Calculated properties

ZrSi₂ (space group P6₄22, No. 181), lattice parameters set to TaSi₂ values
functional: HSE06
density of states within about 0.2 eV of the Fermi energy: 0.305 states/eV per atom

Gd₂BiO₂(001)/cubic ZrO₂(110) interface
functional: r2SCAN+rVV10
closest atomic contact across the interface: 2.03 angstrom
interface dipole potential: 2.08 eV

Ag₃GaSiO₅ (space group P-1, No. 2)
functional: r2SCAN
theoretical density: 6.09 g cm⁻³
ΔE vs. competing phases: 92 meV/atom
atomization energy per atom: 4.46 eV/atom

NbPt₂ (space group Immm, No. 71)
functional: G0W0@r2SCAN
G0W0 electron lifetime at 2 eV: 8.2 fs
inelastic mean free path (IMFP) of 2 eV electrons from G₀W₀: 3.1 nm
inelastic mean free path (IMFP) of 5 eV electrons from G₀W₀: 1.49 nm
G0W0 hole lifetime at 2 eV: 8.8 fs
hot-hole inelastic mean free path λh at 2 eV from one-shot GW: 2.9 nm

Ba₂MnSi₂O₇Cl (space group P4bm, No. 100)
functional: HSE06
computed Eg (direct): 4.28 eV
theoretical density: 4.50 g cm⁻³
ΔE vs. competing phases: -12 meV/atom

TlAgMnI₄ (space group I-4, No. 82)
functional: r2SCAN+SOC
magnetic anisotropy energy density: 0.45 MJ/m³
magnetic anisotropy energy (MAE): 0.76 meV per magnetic atom

SrMg₈Zn₄ (space group I4/mmm, No. 139)
functional: r2SCAN
electron population outside the atomic regions per formula unit: 0.76

Ca2Ni12Si7 (space group P-6)
functional: r2SCAN
shear modulus of elasticity: 47 GPa
Young's modulus E: 129 GPa

Mg₆Ag₅Ge (space group P2/m, No. 10)
functional: r2SCAN
reflectance dip wavelength: 720 nm
reflectivity at the dip: 74 %

MoP₂(021)/Sb₂TeSe₂(0001) interface
functional: r2SCAN+rVV10
closest atomic contact across the interface: 2.76 angstrom

Ru2TaGe (space group I4/mmm)
functional: r2SCAN
L* value: 76
a*: -1
CIE 1976 b* coordinate: -4
C*: 4

CoZn₂Ga (space group Pmmn, No. 59)
functional: r2SCAN
3d orbital population per Co atom (occupied states): 8.2
centre of gravity of the occupied Co 3d states with respect to the Fermi energy: -1.55 eV
3d orbital population per Zn atom (occupied states): 9.9
centre of gravity of the occupied Zn 3d states with respect to the Fermi energy: -7.93 eV
4s orbital population per Ga atom (occupied states): 1.4
centre of gravity of the occupied Ga 4s states with respect to the Fermi energy: -7.42 eV